First-principles data

According to r²SCAN+rVV10, cubic SiGe(110) covered by cubic ZnS(110), lattice match 2 (remark: this method missed its lab check) has a ΔE$_{v}$ (ZnS relative to SiGe) of -1.85 eV.